O8SnTiZr2 (No. 3) | DFT (r2SCAN) | elastic stiffness constant C44: 59.7 GPa | elastic stiffness constant C55: 104 GPa | elastic stiffness constant C66: 87.1 GPa | elastic stiffness constant C15: 0.3 GPa | elastic stiffness constant C25: -11.5 GPa | elastic stiffness constant C35: -0.3 GPa
Ca2CuO6Ta (No. 11) | DFT (r2SCAN) | elastic stiffness constant C44: 81.2 GPa | elastic stiffness constant C55: 61.5 GPa | elastic stiffness constant C66: 76.4 GPa | elastic stiffness constant C15: 61.3 GPa | elastic stiffness constant C25: -14.9 GPa | elastic stiffness constant C35: 48.3 GPa
BaSr2Pd9 (R-3m) | DFT (r2SCAN) | elastic stiffness constant C11: 145 GPa | elastic stiffness constant C12: 83.0 GPa | elastic stiffness constant C13: 73.1 GPa | elastic stiffness constant C33: 159 GPa | elastic stiffness constant C44: 35.7 GPa | elastic stiffness constant C14: 7.2 GPa
Zr2O(PO4)2 (Cmce) | DFT (r2SCAN) | elastic stiffness constant C11: 275 GPa | elastic stiffness constant C12: 61.0 GPa | elastic stiffness constant C13: 74.6 GPa | elastic stiffness constant C22: 302 GPa | elastic stiffness constant C23: 160 GPa | elastic stiffness constant C33: 301 GPa